Simulation summary

According to r²SCAN, NiLaSi2 [No. 63] has a volume of the conventional unit cell of 288.0 Å³ and a number of atoms in the cell of 16. According to HSE06, Cu2BaGeS4 [No. 23] has a cell volume V of 369.6 Å³ and a number of atoms in the cell of 16.